Computed values

| Formula | Symmetry | Functional | Result |
|---|---|---|---|
| LaPdScS3 | P21/m | DFT (r2SCAN) | plasma frequency 0.84 eV; square root of the mean-square Fermi velocity 2.57 ×10⁵ m/s; ρλ 192 ×10⁻¹⁶ Ω m²; ħω_p,min 0.57 eV; ħω_p (max) 1.09 eV; resistivity–mean free path product along the best axis 123 ×10⁻¹⁶ Ω m² |
| Bi₂Mn₂Ca | P2₁/m, #11 | DFT (r2SCAN) | calculated energy gap 0.17 eV |